Formula & Symmetry & Case & Functional & Remark & Result \\
\hline
tetragonal Sr2CuIO6 & I4/m & - & r²SCAN & - & CIE L* 53; CIELAB red-green coordinate a* -5; b* (CIELAB color) 35; colour coordinate C* (CIELAB) 35 \\
orthorhombic Mg4La2RhAg & Amm2 & - & BLYP & - & electronic density of states near the Fermi level (within about 0.4 eV) 0.629 states/eV per atom \\
orthorhombic CsDyZnSe3 & Cmcm & for T = 300 K & r2SCAN+rVV10 & - & median heat-carrier speed in the least thermally conductive direction 1.1 km/s; τ_median of heat carriers along the axis of smallest κ 16 ps \\
Ag5Cu4 & I4/mmm & - & SG4 & - & calculated E_gap 0.00 eV \\
tetragonal Ca2PtInN & P4/mmm & - & optB86b-vdW & doubtful: it includes the strain energy of another functional's geometry & formation energy per atom -0.62 eV atom⁻¹ \\
C12H17ClFNO & P21 & - & r2SCAN+rVV10 & - & mean net atomic charge of C from Bader analysis 0.12 e; mean net atomic charge of H from Bader analysis 0.13 e; mean net atomic charge of O from Bader analysis -1.19 e; mean net atomic charge of N from Bader analysis -1.11 e; mean net atomic charge of Cl from Bader analysis -0.77 e; mean net atomic charge of F from Bader analysis -0.70 e \\
Hf5MnSn3 & P63/mcm & - & r²SCAN & - & mass per unit volume 11.75 g cm⁻³; cohesive energy Ec 5.30 eV atom⁻¹; density of states at the Fermi level 0.745 per eV per atom \\
triclinic Ni3Fe4(PO4)6 & P-1 & - & r2SCAN+U & - & m* of holes at 14° from the a-axis 9.8 m0; hole effective mass mh* at 12° from the (001) normal 15 m0; hole mass mh at 20° off the b-axis 18 m0 \\
monoclinic Ni(CH3O2N2)2·2H2O & C2/c & - & r2SCAN+U+rVV10 & - & 2p-projected electron count per N site in the occupied bands 3.8; occupied N 2p band centre relative to the VBM -5.40 eV; 1s-projected electron count per H site in the occupied bands 0.4; occupied H 1s band centre relative to the VBM -7.46 eV \\
Sr6ScCr(BO3)6 & R-3 & at 300 K & r2SCAN+U & - & median mean free path of heat-carrying phonons 25 nm; median group velocity of heat-carrying phonons 3.3 km/s; median lifetime of heat-carrying phonons 7.2 ps \\
cubic MnFe4Ge3 & Im-3m & - & GGA-PBEsol & - & formation energy per atom -0.17 eV atom⁻¹ \\
YMg2Si2 & P4/mmm & spin-orbit: if heavy & linear response in r2SCAN & - & EPC constant λ 0.33 \\